{"compound": "TlAgFe₂Br₈", "space_group": "C2/m", "method": "r2SCAN+U+rVV10", "magnetic moment [μB per atom]": 0.00}
{"compound": "TaVMn4", "space_group": "F-43m", "method": "r2SCAN", "volume [Å³ per atom]": 13.5}
{"compound": "ZnBe₃Te₄", "space_group": "P-43m", "system": "zinc antisite on the beryllium site, in the growth that favours it most", "method": "r2SCAN with HSE06 band edges", "formation energy with Fermi level in mid gap [eV]": 0.04}
{"compound": "RbCu₂CrS₄", "space_group": "Ama2", "method": "r2SCAN", "resistivity times mean free path along worst axis [×10⁻¹⁶ Ω m²]": 450, "spin polarisation of current [%]": 100}
{"compound": "SrMg₄Pd₂", "space_group": "P4₂/mnm", "method": "r2SCAN", "interband ε2 (0.5 eV)": 50, "interband ε2 (0.75 eV)": 47, "interband ε2 (1 eV)": 30, "interband ε2 (1.25 eV)": 27, "interband ε2 (1.5 eV)": 19, "interband ε2 (2 eV)": 9.9}
{"compound": "RbCaTmBr₆", "space_group": "P-31c", "method": "r2SCAN+rVV10", "electron effective mass [electron masses]": 5.10}
{"compound": "Cs₂SnS₃", "space_group": "C2/m", "method": "r2SCAN+rVV10", "bulk over shear modulus": 3.13, "longitudinal sound speed [km/s]": 2.57, "transverse sound speed [km/s]": 1.22, "mean sound speed [km/s]": 1.37, "Debye temperature [K]": 124, "minimum lattice thermal conductivity [W/(m K)]": 0.26}
{"compound": "Cs₃Sr₂CaF₉", "space_group": "P-3m1", "method": "r2SCAN", "electron density of states mass [m_e]": 0.46, "effective density of conduction states at 300 K [per cm³]": 7.9e+18, "distance to the next conduction band [eV]": 1.03, "hole mass [m_e]": 9.5, "hole density of states mass [m_e]": 25, "effective density of valence states at 300 K [per cm³]": 3.2e+21}
{"compound": "Zr2Fe3Co", "space_group": "R-3m", "method": "r2SCAN", "magnetic moment [μB per atom]": 1.17}
{"compound": "ScMg₅Au₆", "space_group": "Immm", "method": "r2SCAN", "mean Bader basin volume (Sc) [Å³]": 10.4, "mean Bader basin volume (Mg) [Å³]": 5.8, "mean Bader basin volume (Au) [Å³]": 29.2}
{"compound": "TiS₃ (001) grown on As₂Se₃ (010)", "method": "r2SCAN+rVV10", "work of separation [J/m²]": 0.29, "shortest distance across [Å]": 3.38, "interface dipole [eV]": 0.00}
{"compound": "MoP (10-10) on top of CuRhO₂ (10-14)", "method": "r2SCAN+rVV10 with HSE06 band edges", "remark": "this method failed a lab check: a barrier's change between two metals on one substrate", "electron barrier [eV]": 1.30, "hole barrier [eV]": 0.992}
{"compound": "VRhGe", "space_group": "P4/nmm", "method": "r2SCAN", "electrons per atom (filled shells, Ge 4p)": 2.9, "band centre from the Fermi level (filled shells, Ge 4p) [eV]": -4.30}
{"compound": "Zr₄Cu₂S", "space_group": "C2/m", "method": "r2SCAN", "mean Bader basin volume (Zr) [Å³]": 17.3, "mean Bader basin volume (Cu) [Å³]": 21.1, "mean Bader basin volume (S) [Å³]": 20.6}
{"compound": "Si2Se3", "space_group": "P1", "method": "r2SCAN+rVV10", "volume [Å³ per atom]": 28.3}
{"compound": "Lu2InC", "space_group": "P63/mmc", "method": "G0W0@r2SCAN", "lifetime of electrons at 2 eV by G0W0 [fs]": 6.7, "inelastic mean free path of electrons at 2 eV by G0W0 [nm]": 4.4, "inelastic mean free path of electrons at 5 eV by G0W0 [nm]": 0.9, "lifetime of holes at 2 eV by G0W0 [fs]": 4.2, "inelastic mean free path of holes at 2 eV by G0W0 [nm]": 1.4}
{"compound": "YCoNi", "space_group": "P-6m2", "method": "r2SCAN", "plasma frequency [eV]": 1.82, "rms Fermi velocity [×10⁵ m/s]": 3.05, "resistivity times mean free path [×10⁻¹⁶ Ω m²]": 47.6, "lowest plasma frequency [eV]": 1.60, "highest plasma frequency [eV]": 1.92, "resistivity times mean free path along best axis [×10⁻¹⁶ Ω m²]": 45.8}
{"compound": "ordered MgTe₀.₂Se₀.₈", "space_group": "I-4m2", "system": "electrons in the conduction band", "method": "HSE06 with spin–orbit coupling", "Seebeck coefficient at 600 K (doping 1e+18 per cm³) [μV/K]": -387, "Seebeck coefficient at 600 K (doping 1e+19 per cm³) [μV/K]": -198, "Seebeck coefficient at 600 K (doping 1e+20 per cm³) [μV/K]": -61}
{"compound": "Cs₂MgSn", "space_group": "Cmcm", "method": "r2SCAN with spin–orbit coupling", "valence spin splitting [meV]": 0.00, "valence spin splitting coefficient α [eV Å]": 0.00, "conduction spin splitting [meV]": 0.00, "conduction spin splitting coefficient α [eV Å]": 0.00}
{"compound": "non-crystalline YO (atomic ratio Y:O = 40:60)", "system": "gallium dopant on an yttrium site, mean over sites", "method": "HSE06", "remark": "this method missed its lab check; a learned potential made the glass", "vertical level above valence band (charge -1 to 0) [eV]": 2.00, "vertical level below conduction band (charge -1 to 0) [eV]": 3.20, "vertical level above valence band (charge -1 to -2) [eV]": 4.85, "vertical level below conduction band (charge -1 to -2) [eV]": 0.34, "vertical level above valence band (charge -2 to -1) [eV]": 1.92, "vertical level below conduction band (charge -2 to -1) [eV]": 3.28}
{"compound": "HfZrFe", "space_group": "C2/m", "method": "r2SCAN", "nearest neighbours (Hf–Fe) [Å]": 2.57, "nearest neighbours (Zr–Fe) [Å]": 2.62}
{"compound": "U₂OsAl₃", "space_group": "P6₃/mmc", "method": "r2SCAN", "mean Bader basin volume (U) [Å³]": 21.9, "mean Bader basin volume (Os) [Å³]": 31.7, "mean Bader basin volume (Al) [Å³]": 12.5}
{"compound": "Sc₄CoIn₃", "space_group": "P4/mmm", "method": "r2SCAN", "interband ε2 (0.5 eV)": 39, "interband ε2 (0.75 eV)": 32, "interband ε2 (1 eV)": 24, "interband ε2 (1.25 eV)": 17, "interband ε2 (1.5 eV)": 19, "interband ε2 (2 eV)": 17}
{"compound": "Al6Ge5", "space_group": "R-3c", "system": "Al 2p3/2 core level", "method": "HSE06", "binding energy from the valence band top [eV]": 73.02}